Simulation summary

AgHg2BS4 (space group Pmn21)
functional: r²SCAN+rVV10
flatness of the equilibrium shape: 1.01
share of the equilibrium shape on its main form of face: 29 %
mean surface energy of the equilibrium shape: 0.405 J/m²